Within HSE06, the (001) surface plane of Cl7 Mn2 Rb3 (I4/mmm) (terminated by Cl over Rb, from the bulk band edges) is found to have a surface ionization energy of 6.28 eV. The (011) surface of Ba2Ca(HPO4)2(H2PO4)2 (P21/c) (ending in BaHO2 over HO, from the bulk band edges) was studied in HSE06, where its surface ionization energy equals 7.93 eV. Within r2SCAN, the (110) surface of stannite CuZn2GaSe4 (I-42m) (ending in CuGaSe2 over Zn2Se2, from the bulk band edges) is found to have a surface ionization energy of 5.29 eV. Within PBEsol, a nanosheet of Ga1 In3 S1 Se3 is found to have an ionization potential of 6.05 eV. Within r2SCAN, the (110) surface of Lu2Ti2O7 (C2/m) (ending in O over O and Lu, from the bulk band edges) is found to have a surface ionization energy of 7.42 eV. The (100) surface of cubic SrHfO3 (Pm-3m) (ending in SrO over HfO2, from the bulk band edges) was studied in HSE06, where its surface ionization energy equals 5.39 eV. Within r2SCAN+rVV10, the (101) surface of Cu2InGaTe4 (I-42m) (ending in In over Te, from the bulk band edges) is found to have a surface ionization energy of 4.72 eV. Within HSE06, the (010) surface of CoCl2·H2O (Pna21) (ending in Cl over Cl and Co, from the bulk band edges) is found to have a surface ionization energy of 8.47 eV. Within r2SCAN, the (010) surface plane of orthorhombic AgInS2 is found to have a surface ionization energy of 6.03 eV. A nanosheet of Bi2 S1 Se2 (R3m) (N = 3 layers) was studied in rVV10 (remark: doubtful), where its surface ionization energy equals 6.32 eV. The (0001) surface plane of LiNbO3-type ZnSnO3 (terminated by a half layer of Sn over 3 O, from the bulk band edges) was studied in r2SCAN, where its surface ionization energy equals 7.76 eV. The (110) surface plane of Mg2 O5 W1 (Cmcm) was studied in r2SCAN, where its surface ionization energy equals 6.66 eV.